Calculated properties

[r2SCAN meta-GGA] Cs2Hg3Ti2S8 [P-1] (remark: without LO-TO splitting): highest zone-center phonon frequency = 442 cm-1
[r²SCAN+U+rVV10] Na3In3VCl8 [R-3m]: effective density of valence states at 300 K = 6.8e+20 per cm³, distance to the next valence band of its spin = 0.00 eV, distance to the valence top of the other spin = 0.94 eV